DFT results

Mg3Pb4Se7 (C2/m), neutral hydrogen interstitial defect, 42-atom supercell, elemental reference states by GAM (remark: doubtful: it includes the strain energy of another functional's geometry) → formation enthalpy 1.80 eV
Y7Au3 (P6_3mc) by DFT (r2SCAN) → calculated band gap Eg 0.00 eV
Pb3SnSeTe2S (Pmm2), (001)-plane biaxial strain: -1.6% by hybrid DFT (HSE06) (remark: doubtful: the cell may not be fully relaxed) → volume per atom 30.1 Å³ per atom
ordered Ba0.5Ca1.5Ge (Pmc2_1) by DFT (r2SCAN) → one-dimensional rms displacement of Ba atoms at 298 K 0.120 Å, one-dimensional rms displacement of Ca atoms at 298 K 0.130 Å, one-dimensional rms displacement of Ge atoms at 298 K 0.114 Å
Rb2U3IrO12 (R-3m) by r²SCAN shifted to the HSE06 gap → RI at 589 nm (polarization ⊥ c) 2.45, nc(589 nm) 2.46
SnSi4C (Imm2), 4 GPa by DFT-LDA → density of states within about 0.2 eV of the Fermi energy 0.231 states/eV per atom
B-type lutetium oxide, ion: O, by: vacancy, directions: 1 by r²SCAN (on a learned potential's structures, which DFT didn't relax again where its forces were small, with any size correction from that potential's own relaxations) (remark: here with no correction for the supercell's size) → activation energy for oxygen migration by the vacancy mechanism along the most favourable path 0.64 eV
Ca2Mg3Al (R-3m) by DFT (r2SCAN) → magnitude of the Mg quadrupole coupling constant 1.14 MHz, maximum magnesium nuclear quadrupole resonance (NQR) frequency 0.317 MHz, Vzz(Al) 0.61 ×10²¹ V/m², η of the EFG at Al 0.00, magnitude of the Al quadrupole coupling constant 2.17 MHz, maximum aluminum nuclear quadrupole resonance (NQR) frequency 0.651 MHz
YBiMg2O6 (R3), at T = 300 K by DFT (r2SCAN) → third-order force as a percentage of the second-order force for classical thermal displacements 15, percent of heat-carrying phonon scattering due to four-phonon processes 3, percentage of lattice thermal conductivity from wave-like tunnelling 3
NiPS (P2_13) by r²SCAN + spin-orbit coupling → μ_orb of Ni (spins ∥ a) 0.020 μB
BaMg10Zn2 (Fmmm) by DFT (r2SCAN) → Ba 5p electron count per atom (filled states) 6.0, centroid of the occupied Ba 5p PDOS (EF = 0) -13.60 eV, Zn 3d electron count per atom (filled states) 10, centroid of the occupied Zn 3d PDOS (EF = 0) -7.41 eV
tetragonal ZnGeAs2(100)/cubic GaP(100) heterostructure, lattice match 2 by r²SCAN+rVV10 (remark: not checked against measurements) → VBO (ZnGeAs2 relative to GaP) 0.54 eV, CBO (ZnGeAs2 relative to GaP) -0.64 eV